Simulation summary

ZnSiN2 (space group R3m) was studied in PBEsol, where its cell volume (hexagonal axes, Z = 3) equals 125.5 Å³ and its volume per atom equals 10.46 Å³.